{"formula": "AuHf₂Pt₃", "sg": "P4mm", "xc": "r²SCAN", "shear modulus [GPa]": 75.1, "Young's modulus [GPa]": 200, "Poisson ratio": 0.33, "density [g/cm³]": 18.1, "hydrostatic bulk modulus [GPa]": 200, "universal anisotropy index": 0.89}
{"formula": "Mo₅Nb₂W", "sg": "I4/mmm", "xc": "GGA-PBEsol", "phonon-limited resistivity at 300 K [μΩ cm]": 4.6}
{"formula": "Ni₂P₃Zr₂", "sg": "C2/m", "xc": "r²SCAN", "nearest neighbours (Ni–P) [Å]": 2.21, "nearest neighbours (Zr–P) [Å]": 2.63}
{"formula": "Ba₃CaO₉Sb₂", "sg": "C2/c", "xc": "r²SCAN", "remark": "without LO-TO splitting", "highest zone-center phonon [cm⁻¹]": 765}
{"formula": "melt-quenched amorphous 57.5CaO-27.7Al₂O₃-7.9SiO₂-6.9MgO (mol%)", "xc": "r2SCAN+rVV10", "remark": "a learned potential made the glass", "harmonic heat capacity (500 K) [J/(g K)]": 0.924, "harmonic heat capacity (600 K) [J/(g K)]": 0.962}
{"formula": "Cu₂O₆W", "sg": "P1̄", "xc": "r²SCAN", "computed least direct gap [eV]": 0.13}
{"formula": "calcium hydroxychloride (Ca(OH)Cl)", "sg": "P6₃mc", "case": "F at the O position, in the growth that favours it most", "xc": "r2SCAN with HSE06 band edges", "formation energy with Fermi level in mid gap [eV]": 2.05}
{"formula": "TiIr2", "sg": "Cmmm", "case": "(100) surface, 3.8 Å film", "xc": "GGA-PBEsol", "surface energy [J/m²]": 3.24}
{"formula": "Al₃As₂CuSe₂", "sg": "P4̄m2", "case": "C at the As position, in the growth that favours it most", "xc": "r2SCAN with HSE06 band edges", "formation energy with Fermi level in mid gap [eV]": 1.17}
{"formula": "C2/c LaNbO4(010) on Pnma Bi2S3(100)", "xc": "r2SCAN+rVV10", "work of separation [J/m²]": 0.41, "shortest distance across [Å]": 2.55, "interface dipole [eV]": -0.11}
{"formula": "ClTe", "sg": "C2/m", "xc": "PET-MAD-S 1.6+D3(BJ) (machine-learned potential)", "formation energy [eV per atom]": -0.49}
{"formula": "CrSnSe3", "sg": "P21/m", "case": "at 300 K", "xc": "r2SCAN+rVV10", "median speed (heat carriers along the best direction) [km/s]": 1.7, "median lifetime (heat carriers along the best direction) [ps]": 15}
{"formula": "Hf₂ZnZr", "sg": "P4/mmm", "xc": "r²SCAN", "colour CIELAB (L*)": 80, "colour CIELAB (a*)": 0.00, "colour CIELAB (b*)": 6, "colour CIELAB (C*)": 6}
{"formula": "CuSc₃Zn₂", "sg": "Cmmm", "xc": "r²SCAN", "unscreened plasma energy of free electrons [eV]": 4.75, "least unscreened plasma energy over polarisations [eV]": 4.68, "lowest plasmon [eV]": 13.17, "sunlight absorbed by an opaque piece [%]": 48, "daylight through a 10 nm film [%]": 34, "width of hyperbolic range [eV]": 0.00}
{"formula": "InB3O6", "sg": "C2", "xc": "r²SCAN", "electronic permittivity": 2.66, "ionic permittivity": 2.79, "refractive index": 1.63, "birefringence": 0.109, "reflectance below the gap": 0.057, "electronic polarisability [Å³ per formula unit]": 10.2}
{"formula": "tetragonal YSi₂(001) on a CaO(100) substrate", "xc": "r2SCAN+rVV10", "remark": "this method failed a lab check: work of separation", "work of separation [J/m²]": 0.960}